Within r²SCANh, CaCdO$_{2}$ in P4/mmm is found to have an electronic permittivity of 4.32, a lowest optical vibration at Γ of 139 cm⁻¹ and a highest vibration at Γ, with the longitudinal shift of 535 cm⁻¹. TlMo3Te3 in P63/m was studied in r²SCAN + spin-orbit coupling (remark: The undoped crystal's own electrons and holes change the coefficient by 10 μV/K or more up to 10²⁰ per cm³ at 300 K, up to 10²⁰ at 600 K and up to 10²⁰ at 900 K, and the second set's often at heavier doping and lower temperature too. Those values, of which some even have their sign reversed, hang on the overlap, and on giving electrons and holes the same relaxation time. r2SCAN can close a real gap. HSE06 gives these bands no gap), where its undoped Seebeck coefficient with scattering by density of states (300 K) equals 28 μV/K, its undoped Seebeck coefficient with scattering by density of states (600 K) equals 20 μV/K and its undoped Seebeck coefficient with scattering by density of states (900 K) equals 19 μV/K.